Simulation summary

According to r2SCAN, YZrW<sub>4</sub> (F-43m) has an interband contribution to ε<sub>2</sub> at 3 eV of 17 and an interband contribution to ε<sub>2</sub> at 5 eV of 10.

According to r2SCAN, the (112) surface of MgAgGa (Pnma) (remark: perhaps lowered by a distortion) has a γ<sub>surf</sub> of 0.91 J/m².

According to HSE06, LaGeBO<sub>5</sub> stillwellite (P3<sub>1</sub>) has an electronic dielectric constant of 3.29, a refr. index of 1.81, a birefringence of 0.035, a normal-incidence reflectivity from ε<sub>∞</sub> of 0.084 and an electronic polarizability volume of 10.1 Å³ per formula unit. As measured, LaGeBO5 (phase not stated) has a refractive index of 1.8596 (single crystal, at 589.3 nm, along c, 296 K, undoped).

According to r2SCAN+rVV10, tetragonal Ba<sub>4</sub>As<sub>2</sub>O(001) with a rhombohedral trinickel diselenide (10-11) overlayer has a minimum interfacial distance of 2.25 Å and an interface dipole Δ of 1.36 eV.

At the r2SCAN level, Rb<sub>2</sub>LiInF<sub>6</sub> (Fm-3m) shows a density of states effective mass for electrons of 0.68 m0, an effective density of states in the conduction band at 300 K of 1.4e+19 per cm³, a gap to the next-higher conduction band of 3.67 eV, a hole effective mass m<sub>h</sub>* of 8.5 m0, a hole density-of-states effective mass of 29 m0 and a VB effective density of states at 300 K of 3.9e+21 per cm³.

According to r2SCAN, Sr<sub>2</sub>MnTeO<sub>6</sub> (I4/m) has a critical temperature for antiferromagnetic order of 53 K, a mean-field ordering temperature of 103 K, a Curie–Weiss temperature of -241 K, an energy width of the spin-wave spectrum of 19 meV, a speed of the fastest magnons of 12 km s⁻¹ and a magnon velocity (minimum) of 3.3 km s⁻¹.

At the r2SCAN+U level, SrLaFeRuO<sub>6</sub> (Pc) shows an electron m* at 6° relative to the a axis of 1.9 m0, an electron effective mass at 6° from c* of 7.2 m0 and an electron effective mass along b of 24 m0.

According to r2SCAN, Tl<sub>2</sub>YbP<sub>4</sub>O<sub>12</sub> (I-4) has a ⟨q<sub>Bader</sub>⟩(Tl) of 0.81 e, a ⟨q<sub>Bader</sub>⟩(Yb) of 1.80 e, a ⟨q<sub>Bader</sub>⟩(P) of 3.85 e and a ⟨q<sub>Bader</sub>⟩(O) of -1.57 e.

According to r2SCAN, Ba<sub>2</sub>Rh<sub>2</sub>In (C2/c) has an energy cost of the most favourable interchange of two atoms of different species of 0.99 eV.

At the r2SCAN+rVV10 level, K(NH<sub>3</sub>)<sub>2</sub>NH<sub>2</sub> (C222<sub>1</sub>) shows an average frequency weighted by the K partial VDOS of 124 cm^-1, an average frequency weighted by the N partial VDOS of 426 cm^-1 and an average frequency weighted by the H partial VDOS of 1639 cm^-1.

At the r2SCAN+rVV10 level, YAgBi<sub>2</sub>S<sub>5</sub> (Cmc2<sub>1</sub>) shows an in-plane electron mass of 0.30 m0, a density of states effective mass for electrons of 0.37 m0, an effective density of states in the conduction band at 300 K of 5.6e+18 per cm³, a gap to the next-higher conduction band of 0.33 eV, a hole effective mass m<sub>h</sub>* of 0.99 m0 and an effective hole mass in the layer plane of 0.67 m0.

According to Boltzmann equation in PET-MAD, on a structure that the potential relaxed and DFT didn't, CdAu<sub>2</sub>O<sub>4</sub> (I4<sub>1</sub>/a) (temperature: 300, grain: 50) has a Tr(κ<sub>L</sub>)/3 at 300 K (BTE, ML interatomic potential) of 6.55 W/(m·K), a κ<sub>L</sub> along the highest-κ<sub>L</sub> direction (BTE, MLIP, 300 K) of 6.85 W/(m·K), a lattice contribution to the thermal conductivity at 300 K, minimized over direction (Boltzmann equation, ML interatomic potential) of 5.96 W/(m·K), a max-to-min anisotropy ratio of the phonon thermal conductivity at 300 K from BTE calculations with a machine-learned force field of 1.15, an isotropic average of κ<sub>l</sub> at 300 K in the absence of isotopic disorder (MLFF-based Boltzmann transport calculation) of 6.60 W/(m·K) and an avg. phonon linewidth/frequency (300 K, BTE, ML potential) of 1.40 %.

According to r2SCAN with HSE06 band edges, Si substituting for Al in InAlO<sub>3</sub> (P6<sub>3</sub>/mmc) has a (0/+1) level relative to the valence band maximum of 4.01 eV and a (0/+1) level's depth below the conduction band minimum of 0.04 eV.

At the r2SCAN+rVV10 level, (NH<sub>4</sub>)<sub>2</sub>C<sub>8</sub>O<sub>4</sub>F<sub>4</sub> (C2/m) shows a density of states effective mass for electrons of 4.7 m0, an effective density of states in the conduction band at 300 K of 2.5e+20 per cm³, a gap to the next-higher conduction band of 1.64 eV, a hole effective mass m<sub>h</sub>* of 3.7 m0, a hole density-of-states effective mass of 3.5 m0 and a VB effective density of states at 300 K of 1.7e+20 per cm³.

At the r2SCAN level, the (0001) surface of Sc<sub>6</sub>O (P-31m) (outermost layer 3 Sc, subsurface O) shows a γ<sub>surf</sub> of 1.36 J/m².

According to r2SCAN, Zr<sub>2</sub>Ir<sub>3</sub>PtSi<sub>4</sub> (P-4m2) has a V<sub>zz</sub> at the Zr nucleus of 6.58 ×10²¹ V/m², an asymmetry parameter η of the Zr EFG tensor of 0.08, a magnitude of C<sub>Q</sub>(Zr) of 28.0 MHz and a position of the highest-frequency peak in the zirconium NQR spectrum of 8.39 MHz.

At the r2SCAN level, Ba<sub>2</sub>Zn<sub>2</sub>AsPO (Cm) shows a calculated energy band gap of 1.15 eV.

At the r2SCAN+rVV10 level, cubic aluminum arsenide (100) with a TiAl3-type NbGa<sub>3</sub>(001) overlayer shows a minimum interfacial distance of 2.43 Å and an interface dipole Δ of -1.43 eV.

According to r2SCAN, against HSE06's band edges, interstitial Na in LuTa<sub>3</sub>O<sub>9</sub> (P2<sub>1</sub>/m) has a donor energy level below the bottom of the conduction band of 0.19 eV and a deepest defect level measured from the nearest band edge of 0.19 eV.

At the r2SCAN level, the (110) surface of A15 V<sub>3</sub>Co (outermost layer a half-occupied layer of V, subsurface V and Co) shows an electron work function of 4.10 eV.

According to r2SCAN with HSE06 band edges, Se vacancy in Ca5SeS4 (C2/m) (remark: further charges may be stable) has a ZPL energy for electron capture by the +2 charge state of 1.66 eV, a structural relaxation energy after a defect of charge +2 captures an electron of 0.54 eV, an average phonon energy for electron capture in charge state +2 of 28 meV, a lower bound to the Huang-Rhys S factor for electron capture at a centre in charge state +2 of 19.6, a classical ΔE<sub>b</sub> for nonradiative electron capture at charge +2 of 0.57 eV and an emission peak energy for radiative electron capture in charge state +2 of 1.11 eV.

According to r2SCAN, Ca<sub>2</sub>Ir<sub>2</sub>Ga (Immm) has a bulk modulus B of 101 GPa.

According to r2SCAN+U, CaFeSi2O6 (P-1) has a density of states effective mass for electrons of 0.32 m0, an effective density of states in the conduction band at 300 K of 4.4e+18 per cm³, a spacing of the two lowest conduction bands in the spin channel of the CBM of 2.07 eV, an energy offset to the CBM of the other spin channel of 0.12 eV, a hole density-of-states effective mass of 19 m0 and a VB effective density of states at 300 K of 2.1e+21 per cm³.

At the r2SCAN level, ScPt<sub>2</sub>Zn (Pmmn) shows a D(E<sub>F</sub>) with spin-orbit interaction of 0.36 per eV per atom and a cohesive energy with SOC of 4.94 eV per atom.

According to PET-OMat-S (machine-learned potential), HfNiPb (F-43m) (remark: without LO-TO splitting) has a highest-frequency Γ mode without LO–TO splitting of 204 cm^-1.

At the LDA level, RuCoNiAl3 (P4mm) (+2% biaxial strain in the (110) plane) shows a DOS near E<sub>F</sub> (about ±0.2 eV) of 0.414 states/eV per atom.

At the RPA+ on r2SCAN's orbitals level, Sb<sub>i</sub> migration in zinc-blende ZnTe (1+ charge state) (remark: this method missed its lab check) shows an E<sub>mig</sub> for diffusion in three dimensions of 0.73 eV.

At the r2SCAN level, strontium europium tantalum oxide (Sr2EuTaO6) (R-3) shows a m<sub>n</sub>* parallel to the (001) plane of 7.3 m0 and an electron mass parallel to the c-axis of 8.5 m0.

According to HSE06, cubic zinc selenide (110) on top of tetragonal AlInP<sub>2</sub>(100) [zincblende (110)] (remark: not checked against measurements) has a valence-band offset (ZnSe minus AlInP<sub>2</sub>) of -0.42 eV and a conduction-band offset (ZnSe minus AlInP<sub>2</sub>) of -0.26 eV.

According to r2SCAN+rVV10, the (100) surface of ordered Ru<sub>2</sub>ZnSn<sub>0.5</sub>Ge<sub>0.5</sub> (P4/mmm) has a γ<sub>surf</sub> of 2.01 J/m².

According to r2SCAN with HSE06 band edges, F substituting for O in HfAs<sub>8</sub>O<sub>18</sub> (C2/c) (site 8f at 0.2 0.44 0.56) has a (−1/+1) level relative to the valence band maximum of 2.73 eV and a (−1/+1) level's depth below the conduction band minimum of 2.41 eV.

At the PBEsol level, Ca<sub>2</sub>Pt<sub>3</sub>Zn (R-3m) shows a resistivity–mean free path product in the basal plane of 24.01 10⁻¹⁶ Ω m², a product of resistivity and electron mean free path along the c direction of 15.61 10⁻¹⁶ Ω m², a Poisson's ratio (Hill) of 0.310, a longitudinal acoustic velocity (polycrystalline average) of 4.225 km s⁻¹, a v<sub>t</sub> (polycrystal) of 2.217 km s⁻¹ and a Debye temperature (elastic) of 281.7 K.